DFT results

- NbO₂Br (space group Pnma): r2SCAN+rVV10 with independent particles and HSE06's gap, at 589 nm double refraction at 589 nm (if that is longer than the direct-gap wavelength) 0.077, index of refraction at λ = 589 nm (if hν is below the direct bandgap) 2.43
- Mg₂HgCdS₄ (space group I4̄2m): r2SCAN+rVV10 with independent particles and HSE06's gap, at 589 nm double refraction at 589 nm (if that is longer than the direct-gap wavelength) 0.012, index of refraction at λ = 589 nm (if hν is below the direct bandgap) 2.36